DFT results

* tetragonal ZrPd₇As₂ (I4/mmm, #139): DFT (r2SCAN) conventional cell volume (Z = 2) 330.0 Å³, volume per atom 16.50 Å³
* tetragonal NbGeAs (P4/nmm, #129): rSCAN conventional cell volume (Z = 2) 101.8 Å³
* DyThNi4 (F-43m): DFT (r2SCAN) conventional cell volume (24 atoms) 370.8 Å³
* SrBiS2Cl (C2/m): WC conventional cell volume 569.0 Å³, number of formula units Z 4
* monoclinic C₁₂H₂₈NiP₂Se₄ (P2₁/c, #14): rVV10 conventional cell volume (Z = 2) 991.9 Å³
* cubic NbRuP (F-43m, #216): PET-OMat-S+D3(BJ) (machine-learned potential) conventional cell volume (Z = 4) 195.3 Å³
* trigonal LaLuO₃ (P3m1, #156): revPBE conventional cell volume (Z = 1) 76.12 Å³
* rhombohedral YInGa₂O₆ (R3, #146): DFT (LDA) conventional cell volume (hexagonal axes) 339.9 Å³, number of atoms in the cell 30